{"formula": "A15 Mo3Si", "xc": "vdW-DF2", "cell volume [Å³]": 125.4, "number of formula units Z": 2}
{"formula": "MoWN4", "sg": "Pmm2, No. 25", "xc": "PET-OMat-S+D3(BJ) (machine-learned potential)", "conventional cell volume [Å³]": 56.90, "number of formula units Z": 1, "volume per atom [Å³]": 9.484}
{"formula": "InP4N6", "sg": "C2/m, No. 12", "xc": "r²SCAN", "unit cell volume (44 atoms) [Å³]": 696.1}
{"formula": "Fe2Rh6B", "sg": "Fm-3m, No. 225", "xc": "GGA-PBEsol", "cell volume V (36 atoms) [Å³]": 462.2}